Computed values

Compound	Space group	Case	experiment	Theory	Remark	Result
stannite-type Cu2ZnSnSe4	-	-	a = 5.681, c = 11.34 Å (stannite, 300 K), density = 5.67 g/cm³ (stannite, 298 K)	r²SCAN	-	lattice constant a 5.690 Å; lattice constant c 11.42 Å; density 5.632 g/cm³; mean distance to the nearest neighbour 2.439 Å
YTiSi2O7	#5	at 600 K	-	r²SCAN+U	-	frequency below which heat is carried (50%) 78 cm-1; frequency below which heat is carried (90%) 321 cm-1
χ-WCo3	-	dilute Zn solute	-	r²SCAN	it replaces Co	heat of solution at saturation 0.52 eV; change of volume 2.6 Å³ per solute atom
Mg2CdTe3	Cc	Mg vacancy, site 4a at 0 0.08 0	-	r²SCAN+rVV10 with HSE06 band edges	further charges may be stable	unpaired electrons (charge +2) 0.00; unpaired electrons (charge -1) 1; unpaired electrons (charge -2) 0.00
Pt2Mo-type VNi2	Immm	-	-	PBEsol	-	formation energy -0.3 eV per atom
SrSc4Au5	#123	-	-	r²SCAN	metallic, and in good metals electrons carry most of the heat	bulk over shear modulus 2.69; longitudinal sound speed 3.78 km/s; transverse sound speed 1.88 km/s; mean sound speed 2.11 km/s; Debye temperature 229 K; minimum lattice thermal conductivity 0.56 W/(m K)
Y3Ru3Ga8	#71	-	-	r²SCAN	-	permittivity at 633 nm (ε1) 0.29; permittivity at 633 nm (ε2) 18
a-ZrO2 with an Al3Hf metal gate	-	-	-	r²SCAN	a learned potential made the glass; this method failed a lab check: effective work function on HfO₂	effective work function 3.69 eV
Cu2CdSiTeS3	#31	-	-	r²SCAN	-	bulk modulus 72 GPa
SnSi15	#25	Ge atom occupying a Si lattice site (site 2 of 11), 1 in 30	-	evGW0@PBEsol	-	computed widest gap near the Fermi level 0.575 eV; computed gap between filled and empty levels 0.575 eV
Rb2MnSnSe4	#70	-	-	r²SCAN+rVV10	-	electrons per atom (filled shells, Sn 5p) 2.2; electrons per atom (filled shells, Se 4p) 4.8; band centre from the valence band top (filled shells, Se 4p) -1.86 eV
IrGa2	Cmcm	electrons	-	r²SCAN + spin-orbit coupling	The undoped crystal's own electrons and holes change the coefficient by 10 μV/K or more up to 10²¹ per cm³ at 300 K, up to 10²¹ at 600 K and up to 10²¹ at 900 K, and the second set's often at heavier doping and lower temperature too. Those values, of which some even have their sign reversed, hang on the overlap, and on giving electrons and holes the same relaxation time. HSE06 gives these bands no gap	Seebeck coefficient at 300 K (doping 1e+18 per cm³) 1 μV/K; Seebeck coefficient at 300 K (doping 1e+19 per cm³) 1 μV/K; Seebeck coefficient at 300 K (doping 1e+20 per cm³) 1 μV/K; Seebeck coefficient at 300 K (doping 1e+21 per cm³) 3 μV/K
Cu3TaTeS3	#160	-	-	r²SCAN+rVV10	-	computed Kane energy of the transition across the least direct gap 0.05 eV
SrCdAsH	#186	-	-	r²SCAN	-	electron density of states mass 0.22 m_e; effective density of conduction states at 300 K 2.5e+18 per cm³; distance to the next conduction band 0.73 eV; hole mass 0.70 m_e; hole density of states mass 1.2 m_e; effective density of valence states at 300 K 3.2e+19 per cm³
La2Al17	R-3m	-	-	r²SCAN	-	electrons per atom (filled shells, La 5d) 2.3; band centre from the Fermi level (filled shells, La 5d) -2.54 eV; electrons per atom (filled shells, La 4f) 0.2; band centre from the Fermi level (filled shells, La 4f) -1.18 eV; electrons per atom (filled shells, Al 3p) 2.0; band centre from the Fermi level (filled shells, Al 3p) -4.08 eV
SrNiSi	#198	-	-	r²SCAN	-	reflectance (450 nm) 56 %; reflectance (550 nm) 57 %; reflectance (633 nm) 53 %; reflectance (650 nm) 53 %